DFT results

Calculations on CuPtTa (No. 187) with LDA yield a unit cell volume of 42.69 Å³ and a number of atoms in the cell of 3.
Calculations on GaIn$_{3}$ (No. 221) with r²SCAN+D3(BJ)-ATM yield a unit cell volume (4 atoms) of 94.62 Å³ and a volume per atom of 23.66 Å³.
With r²SCAN+SOC, we obtain for Nb$_{2}$Si$_{2}$W (No. 127) a volume of the unit cell of 152.7 Å³ and a number of atoms in the cell of 10.
Calculations on Dy$_{3}$O$_{3}$Sb (No. 12) with r²SCAN+rVV10 yield a cell volume V of 511.3 Å³ and a number of formula units Z of 4.
With PET-OMat-S+D3(BJ) (machine-learned potential), we obtain for rhodium(III) oxide (No. 167) a unit cell volume (hexagonal axes, 30 atoms) of 318.9 Å³ and a volume per atom of 10.63 Å³.
With PBEsol, we obtain for Cr$_{5}$FeIr$_{2}$N$_{2}$ (No. 139) a unit cell volume of 212.8 Å³ and a number of atoms in the cell of 20.
Calculations on Ba$_{15}$O$_{19}$Ru$_{3}$ (No. 47) with r2SCAN yield a conventional cell volume of 708.2 Å³ and a number of atoms in the cell of 37.
With GFN1-xTB (tight binding), we obtain for GeSi4C (Imm2) a cell volume V (Z = 2) of 223.0 Å³.
With r²SCAN+rVV10, we obtain for MgSO4·5H2O (P-1) a unit cell volume (42 atoms) of 349.9 Å³ and a volume per atom of 8.330 Å³.
Calculations on NaNCO (R3m) with optB86b-vdW yield a unit-cell volume (hexagonal axes) of 166.9 Å³ and a number of formula units Z of 3.
Calculations on AlBeLiS$_{4}$Zn (No. 7) with r2SCAN yield a unit cell volume of 290.7 Å³, a number of formula units Z of 2 and a volume per atom of 18.17 Å³.
With PBEsol, we obtain for BrCuSSr (No. 129) a unit cell volume (8 atoms) of 178.8 Å³ and a volume per atom of 22.35 Å³.
Calculations on AuSiY (No. 194) with r2SCAN yield a volume of the conventional unit cell (6 atoms) of 124.1 Å³.
Calculations on Cd$_{4}$STe$_{3}$ (No. 160) with PBEsol yield a cell volume (hexagonal axes) of 759.6 Å³ and a number of formula units Z of 3.
Calculations on Cu$_{2}$MgSe$_{4}$Si (No. 31) with PET-OMat-S (machine-learned potential) yield a cell volume V (16 atoms) of 360.0 Å³.
With PBEsol, we obtain for indium germanate (No. 14) a unit cell volume of 283.0 Å³ and a number of formula units Z of 2.
Calculations on Na$_{5}$Ni$_{9}$O$_{16}$ (No. 10) with r2SCAN yield a unit cell volume of 297.9 Å³, a number of atoms in the cell of 30 and a volume per atom of 9.930 Å³.
Calculations on LiPS$_{3}$ (No. 12) with PBE yield a volume of the conventional unit cell of 442.5 Å³, a number of atoms in the cell of 20 and a volume per atom of 22.12 Å³.
Calculations on Pb$_{4}$SSe$_{2}$SnTe$_{2}$ (No. 38) with PBEsol yield a unit-cell volume (40 atoms) of 1186 Å³ and a volume per atom of 29.65 Å³.
Calculations on Mg$_{3}$RuZr$_{2}$ (No. 123) with r²SCAN+SOC yield a unit cell volume of 124.4 Å³, a number of formula units Z of 1 and a volume per atom of 20.74 Å³.
With r²SCAN+rVV10, we obtain for Ge$_{3}$Sn$_{2}$ (No. 12) a unit-cell volume of 542.3 Å³ and a number of formula units Z of 4.
Calculations on TiWGe2Si2 (F222) with HSE06 yield a volume of the unit cell of 348.0 Å³ and a number of formula units Z of 4.
With r2SCAN, we obtain for filled skutterudite CeFe4P12 (Im-3) a unit cell volume of 466.8 Å³ and a number of formula units Z of 2.
With r²SCAN+rVV10, we obtain for Br$_{2}$LaRbTe (No. 63) a conventional cell volume of 788.2 Å³, a number of formula units Z of 4 and a volume per atom of 39.41 Å³.